Calculated properties

monoclinic Ce4Y11S22 [C2/m, #12] by hybrid DFT (HSE06) -> calculated band gap 0.00 eV
HfSi2 (010) [Cmcm] deposited on BaTiO3 (100) [P4mm] by r²SCAN+rVV10 with HSE06 band edges (remark: this method failed a lab check: a barrier's change between two metals on one substrate) -> electron barrier height 0.19 eV, hole barrier height 3.09 eV
cubic CoSc2O4 [Fd-3m, #227], at 600 K by r²SCAN+U -> cubic anharmonic force as a percentage of the harmonic force at classical thermal displacements 22, four-phonon percentage of the total scattering rate of heat-carrying phonons 9, percentage contribution of tunneling to thermal conductivity 8
Nb6RhGa [Pm-3] by hybrid DFT (HSE06) -> lowest optical phonon frequency at Γ (imaginary shown as negative) 107.6 1/cm
tetragonal MnCo3Al2Ga2 [P4mm, #99], 2 + 2 superlattice by BEEF-vdW -> D(E) averaged from about 0.4 eV below to about 0.4 eV above EF 0.522 states/eV per atom, spin polarization near EF -2.29 %, highest spin moment of any atom 2.454 μ_B
PtCuAl, (110)-cut slab, about 8 Å thick, with Co for the outermost Cu by r²SCAN+SOC -> D(E) averaged from about 0.2 eV below to about 0.2 eV above EF 0.439 states/eV per atom, highest spin moment of any atom 2.115 μ_B, largest orbital moment magnitude on any atom 0.065 μ_B
YRh3 [R-3m] by DFT (r2SCAN) -> ε2^inter(3 eV) 17, ε2^inter(5 eV) 7.0
tetragonal WPtAu(001) [P4/nmm, #129], 12.3 Å film by DFT-PBEsol -> γ_surf 0.99 J/m^2
BaRh2Sn [R-3m] by DFT (r2SCAN) -> cell volume per atom 25.3 Å3/atom
orthorhombic TlCuUS3 [Cmcm, #63] by DFT (r2SCAN) -> net spin moment 0.33 Bohr magnetons per atom
Cmcm Pd3S(001) on Fm-3m VN(100) by r²SCAN+rVV10 -> ideal work of separation 1.59 J/m^2, d_min (film–substrate) 2.01 Å
orthorhombic MgRuB4 [Pbam, #55] by r²SCAN+rVV10 -> theoretical density 5.01 g/cm3, formation energy with respect to competing phases 42 meV per atom, cohesive energy Ec 5.84 eV/atom, N(EF) 0.29 per eV per atom
orthorhombic Sc3Co2Ga9 [Immm, #71] by DFT (r2SCAN) -> elastic stiffness C11 204 GPa, elastic stiffness C12 86.9 GPa, elastic stiffness C13 54.1 GPa, elastic stiffness C22 172 GPa, elastic stiffness C23 50.4 GPa, elastic stiffness C33 194 GPa
monoclinic SbNO [Cc, #9] by PET-OMat-S (machine-learned potential) -> lowest optical phonon frequency at Γ (imaginary shown as negative) 142.2 1/cm
C9H7ClN2 [P-1] by hybrid DFT (HSE06) -> calculated band gap 3.70 eV
CsSr2OsO5 [Immm] by DFT (r2SCAN) -> Os-site μ_spin magnitude (incl. SOC) 1.20 μ_B
triclinic ZnTaO3(001) [P-1, #2], outermost layer O, subsurface TaO, from the bulk band edges by DFT (r2SCAN) -> surface ionization potential 6.29 eV
monolayer InSe on Mg(0001) by r²SCAN+rVV10 (remark: the sheet didn't stay whole) -> Wad (unrelaxed) 1.003 J/m^2, height of the monolayer above the substrate surface 2.728 Å, WF of the contact 3.853 eV, shift of the vacuum level caused by the 2D overlayer 0.666 eV
triclinic C14H16 [P-1, #2] by r²SCAN+rVV10 -> elastic stiffness C45 -0.5 GPa, elastic stiffness C46 1.7 GPa, elastic stiffness C56 1.2 GPa
frohbergite (iron ditelluride), point defect V_{Te}, in the growth that favours it most by r²SCAN with HSE06 band edges (remark: further charges may be stable) -> E_f(q = -1, EF = E_VBM) 3.07 eV, E_f(q = -2, EF = E_VBM) 3.72 eV, E_f(q = -3, EF = E_VBM) 4.41 eV, E_f(q = -4, EF = E_VBM) 5.83 eV
hexagonal Zr3RhAl3Si2 [P-62m, #189] by DFT (r2SCAN) -> electric field gradient (EFG) Vzz at zirconium nuclei 3.51 ×10²¹ V/m², Zr-site field-gradient asymmetry parameter 0.79, Zr quadrupolar coupling constant CQ (absolute value) 14.9 MHz, maximum zirconium nuclear quadrupole resonance (NQR) frequency 4.09 MHz, electric field gradient (EFG) Vzz at rhodium nuclei 0.51 ×10²¹ V/m², Rh-site field-gradient asymmetry parameter 0.00
orthorhombic NbPd6Cu [Amm2, #38] by PET-OMat-S (machine-learned potential) -> G_Hill 63.68 GPa, polycrystalline Young's modulus (Hill) 169.3 GPa, highest zone-center phonon frequency of the computed cell 221.2 1/cm, total energy with respect to the P4/mmm-ordered phase 6.540 meV per atom, Hill-averaged Poisson ratio 0.329, polycrystalline longitudinal sound velocity 4.795 km/s
Rb3Ca2H7 [I4/mmm] by DFT (r2SCAN) -> shortest Ca–H distance 2.25 Å, shortest Rb–H distance 2.90 Å
Tl4WO5 [I4], (110) surface by r²SCAN+U -> ΔE_ads of H2O -0.51 eV
hexagonal LiC12(0001) [P6/mmm, #191], outermost layer 6 C, subsurface Li by r²SCAN+rVV10 -> WF 3.28 eV
Ba4In2P [I4/mmm] by DFT (r2SCAN) -> reflectance dip wavelength 610 nm, reflectivity at the dip 32 %
sodalite-type Ca4Al6O12Te, at 300 K by DFT (r2SCAN) -> frequency ω at which the normalized cumulative κL reaches 90% 384 1/cm
triclinic PtSe2F [P-1, #2], at 600 K by r²SCAN+rVV10 -> median free path of the heat carriers 13 nm, median group velocity of heat-carrying phonons 2.1 km/s, median lifetime of heat-carrying phonons 5.8 ps
tetragonal Mn2Rh4AlSi [P4/mmm, #123] by DFT-PBEsol -> formation energy referenced to the Fm-3m phases of MnRh2Al and MnRh2Si -28.57 meV per atom
orthorhombic CaGa2Se2S2 [Cccm, #66], hole transport by r²SCAN + spin-orbit coupling -> S at carrier concentration 1e+18 cm⁻³ and T = 300 K 536 uV/K, S at carrier concentration 1e+19 cm⁻³ and T = 300 K 340 uV/K, S at carrier concentration 1e+20 cm⁻³ and T = 300 K 159 uV/K, S at carrier concentration 1e+21 cm⁻³ and T = 300 K 45 uV/K
monoclinic Ni2GaAlS5 [C2/m, #12] by r²SCAN+rVV10 -> E_f -0.79 eV/atom
triclinic Na2CoSi4O10 [P-1, #2] by hybrid DFT (HSE06) -> calculated lowest direct bandgap 4.53 eV